With r²SCAN, we obtain for orthorhombic V₁₂CoAl₃ [#47] (remark: the magnetic order is undecided) a largest site-resolved magnetic moment of 0.33 Bohr magnetons, a spontaneous magnetization of 0.00 T, a magnitude of the spin polarization at the Fermi level of 0.00 % and a ferromagnetic stabilization energy relative to the lowest competing magnetic order of 0.0 meV per magnetic atom. With r2SCAN+rVV10, we obtain for orthorhombic La₂CoTiS₅ [#62] a mean atomic volume of 19.9 Å^3/atom. Calculations on orthorhombic BaGdAuTe₃ [#63] with r2SCAN+rVV10 yield an average Bader charge of Ba of 1.41 e, an average Bader charge of Gd of 1.76 e, an average Bader charge of Au of -0.43 e and an average Bader charge of Te of -0.91 e. With PBEsol, we obtain for tetragonal HfNiGe [#129] (lattice parameters set to TaNiGe values) a mean density of states in a window of roughly ±0.2 eV centred on EF of 0.502 states/eV per atom. Calculations on tetragonal La₂MgRh₃Ge₄ [#115] with r²SCAN yield a shear modulus of 40.1 GPa, an E of 108 GPa, a lateral contraction ratio ν of 0.34, a crystallographic density Dx of 7.70 g cm⁻³, a bulk modulus B of 115 GPa and a universal anisotropy index (5G_V/GR + KV/KR − 6) of 0.60. With HSE06, we obtain for CsPbDyI6 [P312] (remark: 4f levels left out) a theoretical Eg of 4.00 eV. Calculations on rhombohedral Pd₃S₂ [#155] with r²SCAN yield a CIE 1976 lightness of 80, a CIELAB a* of 2, a CIE 1976 b* coordinate of 5 and a colour coordinate C* (CIELAB) of 5. Calculations on the (001) surface of Ga2SbP [I-42d] (ending in half a plane of Ga over SbP, from the bulk band edges) with r²SCAN yield a CBM depth below vacuum of 3.43 eV. With r2SCAN+rVV10, we obtain for Cs3ScPu2Te6 [C2/m] a hole effective mass along the b axis of 0.34 m_e, an effective mass of holes at 5° to the a-axis of 0.94 m_e and an effective mass of holes at 5° to the ab-plane normal of 6.4 m_e. Calculations on orthorhombic KNa₂PO₄ [#33] with r²SCAN yield a mean atomic volume of 13.8 Å^3/atom. Calculations on HfNiPd [I4mm] with r²SCAN yield an electronic density of states N(EF) with SO coupling of 0.68 per eV per atom. Calculations on a cubic InSb(100)/hexagonal BaAgP(101̄0) stack, lattice match 2 with r2SCAN+rVV10 with HSE06 band edges yield a band offset VBM(film) − VBM(substrate) of -0.271 eV and a band offset CBM(film) − CBM(substrate) of -0.917 eV.